Mn13Fe2 (P-1); r2SCAN (remark: not an altermagnet); current spin polarization along the optimal direction: 0.00 %; maximum altermagnetic spin splitting: 0.00 eV; average AM spin splitting: 0.000 eV
Mo2SbO6 (P42/mnm); r²SCAN+U (remark: not an altermagnet); current spin polarization along the optimal direction: 0.00 %; maximum altermagnetic spin splitting: 0.00 eV; average AM spin splitting: 0.000 eV
LaMn2Si2 (I4/mmm, #139); r2SCAN (remark: not an altermagnet); current spin polarization along the optimal direction: 0.00 %; maximum altermagnetic spin splitting: 0.00 eV; average AM spin splitting: 0.000 eV
CaCuO2 (I41/amd); r²SCAN+U (remark: not an altermagnet); current spin polarization along the optimal direction: 0.00 %; maximum altermagnetic spin splitting: 0.00 eV; average AM spin splitting: 0.000 eV